| compound | space group | method | shortest distance between two atoms [Å] |
|---|---|---|---|
| In₄GaAs₃Sb₂ | #8 | r2SCAN | 2.471 |